According to r²SCAN, La2ZnPtO6 (lanthanum zinc platinum oxide) (space group R-3) has an average on-site force constant of La of 168 N/m, an average on-site force constant of Zn of 156 N/m, an average on-site force constant of Pt of 668 N/m and an average on-site force constant of O of 174 N/m. According to r²SCAN+U, BaMnAsO6 (space group P312) has an average on-site force constant of Ba of 74 N/m, an average on-site force constant of Mn of 387 N/m, an average on-site force constant of As of 388 N/m and an average on-site force constant of O of 213 N/m. At the r²SCAN level, InIrSe3 (indium iridium selenide) (space group C2/m) shows an average on-site force constant of In of 121 N/m, an average on-site force constant of Ir of 273 N/m and an average on-site force constant of Se of 153 N/m. At the r²SCAN+rVV10 level, Ba2CaAl2As4 (barium calcium aluminum arsenide) (space group C2/m) shows an average on-site force constant of Ba of 58 N/m, an average on-site force constant of Ca of 82 N/m, an average on-site force constant of Al of 128 N/m and an average on-site force constant of As of 109 N/m. At the r²SCAN level, Ba3Tm4O9 (barium thulium oxide) (space group R32) shows an average on-site force constant of Ba of 91 N/m, an average on-site force constant of Tm of 283 N/m and an average on-site force constant of O of 145 N/m. At the r²SCAN level, Ba3MgIr2O9 (space group P63/mmc) shows an average on-site force constant of Ba of 88 N/m, an average on-site force constant of Mg of 123 N/m, an average on-site force constant of Ir of 675 N/m and an average on-site force constant of O of 171 N/m. According to r²SCAN, ZnBe3Se4 (zinc beryllium selenide) (space group P-43m) has an average on-site force constant of Zn of 129 N/m, an average on-site force constant of Be of 112 N/m and an average on-site force constant of Se of 162 N/m. According to r²SCAN, Li5AlO4 (space group Pmmn) has an average on-site force constant of Li of 87 N/m, an average on-site force constant of Al of 489 N/m and an average on-site force constant of O of 215 N/m. According to r²SCAN, Y2SiO5 (space group P21/c) has an average on-site force constant of Y of 229 N/m, an average on-site force constant of Si of 744 N/m and an average on-site force constant of O of 262 N/m. At the r²SCAN level, Cs2SnF6 (cesium tin fluoride) (space group P-3m1) shows an average on-site force constant of Cs of 34 N/m, an average on-site force constant of Sn of 573 N/m and an average on-site force constant of F of 115 N/m. According to r²SCAN, BaGa2O3S (space group Imm2) has an average on-site force constant of Ba of 75 N/m, an average on-site force constant of Ga of 330 N/m, an average on-site force constant of O of 216 N/m and an average on-site force constant of S of 151 N/m. According to r²SCAN+U, CoF2 (cobalt fluoride) (space group P42/mnm) has an average on-site force constant of Co of 210 N/m and an average on-site force constant of F of 116 N/m. At the r²SCAN+rVV10 level, MnMoSe4 (manganese molybdenum selenide) (space group P-6m2) shows an average on-site force constant of Mn of 189 N/m, an average on-site force constant of Mo of 332 N/m and an average on-site force constant of Se of 153 N/m. At the r²SCAN level, IrAl3 intermetallic (space group P63/mmc) shows an average on-site force constant of Ir of 198 N/m and an average on-site force constant of Al of 149 N/m.